DFT results

With r2SCAN+U, we obtain for monoclinic Ca1 Cu3 Ga2 O12 Ru2 (C2/m, No. 12) an abs(CQ) for Ga of 20.5 MHz, a highest-frequency Ga NQR line of 10.4 MHz, a principal EFG component Vzz at the Ru site of 4.62 ×10²¹ V/m², a ruthenium electric field gradient (EFG) asymmetry parameter of 0.20, an abs(CQ) for Ru of 51.4 MHz and a highest-frequency Ru NQR line of 15.3 MHz.